Calculated properties

With rev-vdW-DF2, we obtain for orthorhombic HfSSe [Pmn21] a unit cell volume (Z = 4) of 287.6 Å³.
Calculations on cubic CrFe4Ni [F-43m] with DFT-r2SCAN yield a conventional cell volume (24 atoms) of 307.4 Å³.
Calculations on triclinic TlInP2Se6 [P-1] with PBE+D3 (remark: D3 may have made this false) yield a unit cell volume (Z = 2) of 522.6 Å³.
With DFT-PBE, we obtain for hexagonal LaPd2Ga3 [P6/mmm] a unit-cell volume of 113.7 Å³, a number of formula units Z of 1 and a volume per atom of 18.96 Å³.
Calculations on hexagonal SnGe [P63mc] with DFT-PBEsol yield a cell volume V of 113.9 Å³ and a number of atoms in the cell of 4.
Calculations on tetragonal Nb7Mo [P4/mmm] with GFN1-xTB (tight binding) yield a unit cell volume of 148.6 Å³ and a number of formula units Z of 1.
With DFT-PBEsol, we obtain for A-type Lu2O3 [P-3m1] a unit cell volume (Z = 1) of 62.50 Å³.
Calculations on NiPtF6 [R-3] with r2SCAN+rVV10 yield a volume of the unit cell (hexagonal axes, Z = 3) of 276.7 Å³.
Calculations on LaYGeN2O2 [P3m1] with LAK yield a unit cell volume (Z = 1) of 123.0 Å³.
Calculations on tetragonal Ba2HI2Cl [P-4m2] with r2SCAN+rVV10 yield a volume of the conventional unit cell (6 atoms) of 196.0 Å³ and a volume per atom of 32.67 Å³.
With DFT-PBE, we obtain for GeCdZn4O6 [Cm] a unit cell volume of 326.7 Å³ and a number of atoms in the cell of 24.
Calculations on cubic Ti2NbAl [Fm-3m] with DFT-r2SCAN yield a volume of the conventional unit cell (16 atoms) of 267.5 Å³.
Calculations on monoclinic chromium sulfide bromide [C2/m] with r2SCAN+rVV10 yield a conventional cell volume (Z = 4) of 260.9 Å³.
With DFT-r2SCAN, we obtain for monoclinic ScGeBO5 [P21/c] a volume of the conventional unit cell of 329.9 Å³, a number of formula units Z of 4 and a volume per atom of 10.31 Å³.
With PET-OMat-S (machine-learned potential), we obtain for tetragonal Mg6AuAg [P4/mmm] a volume of the unit cell (Z = 1) of 158.6 Å³ and a volume per atom of 19.82 Å³.
Calculations on cubic titanium orthosilicate [F-43m] with rigid-ion Morse (force field) yield a unit-cell volume (24 atoms) of 480.5 Å³.
Calculations on monoclinic In3P2As [Cm] with GFN1-xTB (tight binding) yield a cell volume of 649.0 Å³ and a number of formula units Z of 4.
Calculations on trigonal Ge3Si2C [P3m1] with GFN1-xTB (tight binding) yield a volume of the unit cell of 115.9 Å³ and a number of atoms in the cell of 6.
With SevenNet-0 (machine-learned potential), we obtain for CrZn8 [I4/mmm] a cell volume V of 261.7 Å³ and a number of atoms in the cell of 18.
With DFT-r2SCAN, we obtain for monoclinic TeSe2 [C2] a volume of the conventional unit cell of 186.5 Å³ and a number of atoms in the cell of 6.
Calculations on Mo4Ni [Fmmm] with DFT-PBEsol yield a unit cell volume (Z = 4) of 287.7 Å³.
Calculations on tetragonal LaCoBN [P4/nmm] with DFT-r2SCAN yield a volume of the conventional unit cell (8 atoms) of 102.1 Å³.
Calculations on Be2YN2Cl [P-6m2] with SevenNet-l3i5+D3(BJ) (machine-learned potential) yield a volume of the unit cell of 69.57 Å³ and a number of formula units Z of 1.
With SevenNet-l3i5 (machine-learned potential), we obtain for orthorhombic V3C [Pnma] a cell volume V of 174.8 Å³ and a number of atoms in the cell of 16.
With DFT-r2SCAN, we obtain for Gd2Mo4O15 [P-1] a cell volume of 958.2 Å³ and a number of atoms in the cell of 63.
With r2SCAN+U, we obtain for CsNiAuF6 [I-4m2] a cell volume of 326.5 Å³ and a number of atoms in the cell of 18.
Calculations on orthorhombic Cu3PSeS3 [Pmn21] with r2SCAN+rVV10 yield a conventional cell volume of 282.4 Å³ and a number of atoms in the cell of 16.
Calculations on monoclinic TiPtTe4 [P2/m] with rev-vdW-DF2 yield a volume of the conventional unit cell (Z = 1) of 159.8 Å³.
With DFT-r2SCAN, we obtain for tetragonal ScHfSn [P4/nmm] a conventional cell volume of 140.0 Å³ and a number of formula units Z of 2.
Calculations on orthorhombic nickel monosilicide [Pmmn] with DFT-r2SCAN yield a unit cell volume of 45.33 Å³ and a number of formula units Z of 2.
With TPSS, we obtain for Ba2ZnN2 [I4/mmm] a cell volume V of 225.1 Å³ and a number of formula units Z of 2.
Calculations on orthorhombic W5Ag [Cmmm] with DFT-PBEsol yield a unit-cell volume of 191.1 Å³ and a number of formula units Z of 2.